First-principles data

Task: estimate the r²SCAN result for SrMg2Ga2N4 (Cm).
Answer: static relative permittivity 15.9